r2SCAN+rVV10 predicts that Y6Ni2Cu (Immm) has a cell volume per atom of 23.9 Å³/atom.
r2SCAN+rVV10 with HSE06 band edges predicts that a cubic RbH(110)/rhombohedral Al2O3(0001) junction has a valence band offset of RbH with respect to Al2O3 of 2.05 eV and a conduction band offset of RbH with respect to Al2O3 of -2.24 eV.
r2SCAN + SOC predicts that p-type carriers in Ca3ZnGe5O14 (P321) (remark: The holes are so heavy that they may hop rather than move in bands, which the calculation assumes) has a Seebeck coefficient at room temperature and a carrier concentration of 1e+18 cm⁻³ of 778 μV K⁻¹, a Seebeck coefficient at room temperature and a carrier concentration of 1e+19 cm⁻³ of 579 μV K⁻¹, a Seebeck coefficient at room temperature and a carrier concentration of 1e+20 cm⁻³ of 380 μV K⁻¹ and a Seebeck coefficient at room temperature and a carrier concentration of 1e+21 cm⁻³ of 176 μV K⁻¹.
TPSS predicts that In4SnC2Se (P-6m2) (remark: doubtful: it includes the strain energy of another functional's geometry) has a formation energy from the elements of 0.49 eV per atom.
r²SCAN gives TiVAl2 (P4/mmm) a DOS at the Fermi level of 0.49 per eV per atom.
LDA gives InB3Sb2As2 (Cm) a DOS near EF (about ±0.2 eV) of 0.168 states/eV per atom.
r²SCAN gives zinc-blende aluminum nitride (T = 600 K) a 50% thermal conductivity accumulation frequency of 246 cm^-1 and a 90% thermal conductivity accumulation frequency of 440 cm^-1.
r2SCAN+rVV10 predicts that TbBiBr6 (C2) has a cell volume per atom of 34.9 Å³/atom.
r²SCAN predicts that LiSr3PtO6 (R-3c) has a DOS at the Fermi level (SOC included) of 0.42 per eV per atom.
HSE predicts that CaV3O8 (P21/m) has a maximum local spin moment of 0.985 μ_B.
r²SCAN gives MoMnGe (I4/mmm) an EFG Vzz (Mo) of -8.98 ×10²¹ V/m², a Mo-site field-gradient asymmetry parameter of 0.00, a modulus of the molybdenum nuclear quadrupole coupling e²Qq/h of 4.78 MHz, a highest pure quadrupole resonance frequency of molybdenum of 1.43 MHz, an EFG Vzz (Mn) of -4.00 ×10²¹ V/m² and a Mn-site field-gradient asymmetry parameter of 0.86.
r²SCAN predicts that Nb3O7F (Cm) has a shortest Nb–O bond length of 1.78 Å and a shortest Nb–F bond length of 2.12 Å.